Simulation summary

ordered Ba0.5Sr1.5Zn4AlSn3 [Fmm2]; r2SCAN meta-GGA; formation energy referenced to the P-4m2 phases of Ba2Zn4AlSn3 and Sr2Zn4AlSn3 2.542 meV per atom